Computed values

crystal & space group & case & functional & remark & result \\
\hline
(010)-oriented BaZnGeSe$_{4}$ surface & Ama2 & top layer a half layer of Ba, then Se, from the bulk band edges & r²SCAN+rVV10 & - & surface electron affinity 2.38 eV \\
glassy 49.6HfO$_{2}$·22.6Al$_{2}$O$_{3}$·18Y$_{2}$O$_{3}$·9.8Ta$_{2}$O$_{5}$ & - & - & r²SCAN+rVV10 & a learned potential made the glass & mean Born charge (Al) 2.92 e; mean Born charge (Hf) 4.80 e; mean Born charge (O) -2.29 e; mean Born charge (Ta) 5.52 e; mean Born charge (Y) 3.86 e \\
SrPb$_{2}$SnBr$_{8}$ & P2/m & - & r²SCAN+rVV10 & - & electron mass (along b) 0.35 m_e; electron mass (at 8° from c) 0.83 m_e; electron mass (at 8° from the normal to the bc plane) 3.1 m_e \\
In$_{2}$RhS$_{4}$ & Imma & - & DFT (r2SCAN) & - & electrons per atom (filled shells, In 5s) 1.1; band centre from the Fermi level (filled shells, In 5s) -6.67 eV; electrons per atom (filled shells, In 5p) 1.5; electrons per atom (filled shells, Rh 4d) 7.9; band centre from the Fermi level (filled shells, Rh 4d) -3.07 eV; electrons per atom (filled shells, S 3p) 4.5 \\
RbAg$_{4}$Br$_{7}$ & Immm & - & r²SCAN+rVV10 & - & plasma frequency 2.47 eV; rms Fermi velocity 4.01 ×10⁵ m/s; resistivity times mean free path 33.9 ×10⁻¹⁶ Ω m²; lowest plasma frequency 0.31 eV; highest plasma frequency 3.06 eV; resistivity times mean free path along best axis 22.4 ×10⁻¹⁶ Ω m² \\
Ba2CuAu3As4 & P-4m2 & - & DFT (r2SCAN) & - & absorption of a small sphere in water (400 to 700 nm) 16 μm²/μm³; absorption of a small sphere in water (700 to 1350 nm) 10 μm²/μm³ \\
CuAl & C2/m & - & DFT (r2SCAN) & - & resistivity rise at 300 K 0.38 % per K; resistivity at 77 K 0.99 μΩ cm; resistivity of 8nm wire along best of three axes at 300 K 17 μΩ cm; current weighted mean free path at 300 K 19 nm; Drude lifetime at 300 K 17 fs; electronic thermal conductivity by Wiedemann Franz at 300 K 110 W/(m K) \\
Ca$_{6}$RhCu$_{2}$ & P2$_{1}$/c & - & DFT (r2SCAN) & - & resistivity times mean free path along worst axis 44.6 ×10⁻¹⁶ Ω m² \\